Compound	Space group	Theory	Result
BaCO3	C2/m	GGA-PBEsol	unit cell volume (20 atoms) 306.5 Å³
NiPt	C2/m	r²SCAN	volume of the conventional unit cell (Z = 4) 105.1 Å³
CmBO3	Cmc21	r²SCAN	unit cell volume 217.6 Å³; number of atoms in the cell 20; volume per atom 10.88 Å³
Sr2Y2Al3TaO12	Pc	r²SCAN	unit cell volume (Z = 2) 442.0 Å³